Crystal; Space group; Functional; Remark; Magnetic moment [μB/formula unit]
CdPbSiS4; Pnma, #62; r2SCAN+rVV10; -; 0.00
Pb4Ca3Ge; I4/mcm, #140; DFT (r2SCAN); -; 0.00
Sn16Zn15HfSb16P16; P1, #1; r2SCAN+rVV10; -; 0.00
Ni6PtFe; P4/mmm, #123; LAK; -; 8.18
SrSi7P10; P1, #1; DFT (r2SCAN); -; 0.00
USrLiBr6; P-31c, #163; r2SCAN+U; -; 3.00
Fr2NpF6; P-3m1; r2SCAN+U; -; 3.00
TiGeRuO6; Cmm2, #35; DFT (r2SCAN); -; 0.02
Zn2SeS; P3m1; r2SCAN+rVV10; -; 0.00
Sc8C3P4; R-3m, #166; DFT (r2SCAN); the magnetic order is undecided; 0.99
Zr4SiTe2; Pnma, #62; DFT (r2SCAN); -; 0.00
Co6MgP4; P-6m2, #187; DFT (r2SCAN); the magnetic order is undecided; 1.99
LiGaTe2; R32; r2SCAN+rVV10; -; 0.00
Cr2BaAs2; I4/mmm, #139; DFT (PBEsol); not the ground state; 3.66
spinel Cu2GeO4; I41/amd, #141; r2SCAN+U+rVV10; -; 0.00
BaMg2N2; P-3m1; r2SCANh; -; 0.00